1. C18H14N2S4 (space group P2_1/c, No. 14), (100) biaxial strain, ε = +0.5%: HSE06+D3(BJ) (remark: doubtful) hole mass (harmonic mean over directions) 4.829 m_e
2. LiAlGe(100) [F-43m] covered by CuCrO2(1-102) [R-3m]: r²SCAN+rVV10 with HSE06 band edges valence offset (film less substrate) -1.95 eV, conduction offset (film less substrate) 0.982 eV
3. Mn2P2S7 (space group C2, No. 5): r2SCAN hole mass (at 2° from a) 1.7 m_e, hole mass (along b) 2.0 m_e, hole mass (at 2° from the normal to the ab plane) 19 m_e
4. rutile HfO2, hafnium-site niobium: r²SCAN with HSE06 band edges transition level above valence band (0/-1) 4.24 eV, transition level above valence band (-1/-2) 4.91 eV, transition level above valence band (-2/-3) 5.42 eV